First-principles data

Task: estimate the PBEsol result for Cd3Hg3Se2S4 in Cm.
Answer: unit cell volume 627.1 Å³ and number of atoms in the cell 24

Q: What does MACE-MPA-0 (machine-learned potential) give for A15 Mo3Pt?
A: The unit cell volume is 125.9 Å³, the number of atoms in the cell is 8 and the volume per atom is 15.74 Å³.